We ran r2SCAN+rVV10 on triclinic Pd₂GaBr₇ (#2) and found that its volume of the unit cell (Z = 2) is 596.2 Å³.
When rhombohedral BiIn₂FeO₆ (#146) is calculated with r2SCAN+rVV10 (remark: not the ground state), the volume of the conventional unit cell (hexagonal axes) is 384.3 Å³, the number of formula units Z is 3 and the volume per atom is 12.81 Å³.
We ran r²SCAN on orthorhombic Fe₂CoH (#71) and found that its unit cell volume is 73.68 Å³, its number of atoms in the cell is 8 and its volume per atom is 9.210 Å³.
We ran PBE on Bi3SbSeTe5 (Cm) and found that its unit cell volume is 707.0 Å³, its number of atoms in the cell is 20 and its volume per atom is 35.35 Å³.
When CaBaTi2O6 (P4/mmm) is calculated with SevenNet-l3i5+D3(BJ) (machine-learned potential), the unit-cell volume is 121.8 Å³ and the number of formula units Z is 1.
When hexagonal Zr₁₂C₆As₂PSe₃ (#189) is calculated with r²SCAN, the unit-cell volume (Z = 1) is 393.3 Å³.
We ran r²SCAN on CaTl2Te4 (Cccm) and found that its cell volume (Z = 4) is 991.6 Å³.
When Sr5Te2S3 (R-3m) is calculated with r2SCAN+rVV10, the cell volume V (hexagonal axes) is 1852 Å³ and the number of formula units Z is 6.
When gamma-CsPbI₃ is calculated with PET-MAD-S 1.6 (machine-learned potential), the unit-cell volume (Z = 4) is 922.2 Å³ and the volume per atom is 46.11 Å³.
When Lu4HfO4Se4 (C2/m) is calculated with MACE-MPA-0 (machine-learned potential), the unit-cell volume (26 atoms) is 489.3 Å³.
We ran RPBE on Aurivillius-phase SrBi₂Nb₂O₉ (#36) and found that its cell volume is 852.9 Å³, its number of atoms in the cell is 56 and its volume per atom is 15.23 Å³.
We ran PBE+D3 on α-CuInSe₂ and found that its volume of the unit cell is 390.7 Å³, its number of atoms in the cell is 16 and its volume per atom is 24.42 Å³.
When rhombohedral Ni₃Pb₄ (#166) is calculated with MACE-MPA-0 (machine-learned potential), the unit cell volume (hexagonal axes, Z = 3) is 450.7 Å³.
When orthorhombic Y₃GeC (#63) is calculated with PET-MAD-S 1.6 (machine-learned potential), the volume of the unit cell is 446.9 Å³, the number of atoms in the cell is 20 and the volume per atom is 22.34 Å³.
We ran r²SCAN on rhombohedral Mg(BrO₃)₂ (#148) and found that its volume of the conventional unit cell (hexagonal axes) is 403.9 Å³ and its number of atoms in the cell is 27.
We ran PBEsol on monoclinic Au₄Mn₂Li₃ (#12) and found that its volume of the unit cell (18 atoms) is 274.9 Å³ and its volume per atom is 15.27 Å³.
When CaGe2 (I4/mmm) is calculated with optB88-vdW, the volume of the conventional unit cell (Z = 2) is 153.2 Å³.
When cubic Fe₃Pd (#221) is calculated with EAM (force field) (remark: not the ground state), the volume of the conventional unit cell is 50.71 Å³, the number of formula units Z is 1 and the volume per atom is 12.68 Å³.
When CmC6 (Cmcm) is calculated with r²SCAN, the volume of the conventional unit cell is 324.8 Å³, the number of atoms in the cell is 28 and the volume per atom is 11.60 Å³.
We ran HSE06 on trigonal LiGeBiSe₃ (#156) and found that its cell volume (6 atoms) is 142.8 Å³.
When tetragonal CuAuIn₄ (#123) is calculated with HSEsol, the unit cell volume is 129.6 Å³ and the number of formula units Z is 1.
When orthorhombic AlAsO₄ (#63) is calculated with r²SCAN, the unit cell volume is 251.0 Å³ and the number of formula units Z is 4.
We ran PBEsol on hexagonal BaAuAs (#194) and found that its conventional cell volume is 161.1 Å³, its number of atoms in the cell is 6 and its volume per atom is 26.85 Å³.
When cubic Cs₂Cr₂O₅ (#199) is calculated with r2SCAN+U, the unit cell volume (Z = 4) is 720.7 Å³.